r2SCAN meta-GGA run on alpha-AgCuO4P finished: mean local plus induced spin moment per Cu atom = 1 μ_B
r²SCAN+U run on F6Fr2Np (P-3m1) finished: Fr-site V_zz = -7.47 ×10²¹ V/m², Fr quadrupolar asymmetry parameter η_Q = 0.00, F-site V_zz = 2.85 ×10²¹ V/m², F quadrupolar asymmetry parameter η_Q = 0.23
DFT (PBEsol) run on In2Al2PSb3 (Pm), Sn substituting for Sb (site 1 of 3), 1 in 12 finished: calculated E_gap (HOMO-LUMO) = 0.000 eV
r2SCAN meta-GGA run on Ca2GaPt3 (R-3m) finished: formation energy = -1.05 eV/atom
r2SCAN meta-GGA run on CuO10P2Ti2 (P2_1/c) finished: VB1–VB2 splitting in the spin channel of the VBM = 0.31 eV
r²SCAN+rVV10 run on Cl4CuO2Rb2 (I4/mmm) finished: density of states effective mass for electrons = 4.3 mₑ, conduction-band effective DOS at 300 K = 2.2e+20 cm⁻³, separation between the lowest conduction band and the next one of the same spin = 0.52 eV, hole effective mass m_h* = 8.4 mₑ
r2SCAN meta-GGA run on Al3La12Sc (P4/mmm) finished: bulk modulus B = 37 GPa
r²SCAN+rVV10 run on AuRbSe2TeU (Cmcm) finished: net spin moment = 0.00 Bohr magnetons per atom
r²SCAN+rVV10 run on (110)-oriented SrTe2Tl2 surface (P4/nmm) finished: specific surface energy = 0.36 J m-2
r²SCAN+rVV10 run on Tl2InSbBr6 (R3) finished: in-plane (ab) hole effective mass = 0.71 mₑ, hole effective mass along the c axis = 0.89 mₑ
r²SCAN+rVV10 run on La3YSc3Se8 (R-3m) finished: ρ × λ (worst axis) = 28.4 ×10⁻¹⁶ Ω m²
r2SCAN meta-GGA run on In5MnRh6 (Cmmm) (remark: the magnetic order is undecided) finished: largest local moment = 4.15 μ_B, J_s = 0.00 T, modulus of the electron spin polarization P(E_F) = 0.00 %, energy change from FM to the most stable non-FM ordering = 0.0 meV per magnetic atom
r²SCAN+rVV10 run on (10-10)-oriented germanium ditelluride surface (P6_3mc) finished: specific surface energy = 0.20 J m-2
r2SCAN meta-GGA run on In2Ni (Fm-3m) finished: shortest Ni–In distance = 2.67 Å
r2SCAN meta-GGA run on MoRu (Cmmm) (remark: metallic, and in good metals electrons carry most of the heat) finished: B/G ratio = 2.59, longitudinal acoustic velocity = 6.31 km s⁻¹, shear sound velocity = 3.18 km s⁻¹, average elastic wave velocity v_m = 3.57 km s⁻¹, Debye temperature θ_D = 435 K, κ_min = 1.2 W/m·K
r²SCAN+rVV10 run on BaBiMgSn (I4/mmm) finished: volume per atom = 33.4 Å^3/atom